Compound & Symmetry & Case & Functional & Remark & Surface energy γ [J m-2] \\
\hline
(110) spinel ZnCr2S4 surface & - & top layer a half-occupied layer of S, then a half-occupied layer of Cr, a half-occupied layer of S and ZnCrS2 & r2SCAN & - & 1.15 \\
(10-10) hexagonal Ca3NiAl3Si2 surface & P-62m & 11.8 Å film & HISS & doubtful: it includes the strain energy of another functional's geometry & 1.14 \\
(10-11) AlB2-type NbB2 surface & - & - & r2SCAN & - & 1.81 \\
(001) tetragonal AgCd2AlS4 surface & I-42m & - & r2SCAN & - & 0.58 \\
(100) monoclinic Al6AsSb5 surface & C2 & 12.9 Å film & r2SCAN & - & 0.64 \\
(010) orthorhombic Y5As4S surface & Immm & - & r2SCAN & - & 0.73 \\
1T-MoS2 & P-3m1 & (10-10) surface & r2SCAN+rVV10 & perhaps lowered by a distortion & 0.30 \\
Hf6C5O & C2/m & (010) surface, 4.9 Å film & r2SCAN+D3(BJ)-ATM & - & 4.62 \\
(11-20) rhombohedral Cd2HgZn2Se5 surface & R3m & 8.3 Å film & HISS & doubtful: it includes the strain energy of another functional's geometry & 0.29 \\
(11-26) rhombohedral Fe8Ga surface & R-3 & - & r2SCAN & - & 2.48 \\
two-layer pseudowollastonite (CaSiO3) & - & (11-1) slab & r2SCAN & - & 0.93 \\
Mg2RuSi2 & C2/m & (20-1) surface & r2SCAN & - & 0.97 \\